Simulation summary

orthorhombic MgScGaO4 (Imma, #74), Sc vacancy defect (Vac(Sc)) by HSE06 → E(2-/3-) - E_VBM 2.28 eV, E_CBM - E(2-/3-) 2.50 eV